First-principles data

We ran DFT (LDA) on In2Sb2Te3Se3 (Pm) (remark: doubtful: it includes the strain energy of another functional's geometry) and found that its energy of mixing from InSbTe3 and InSbSe3 in the R3m structure is 17.86 meV/atom.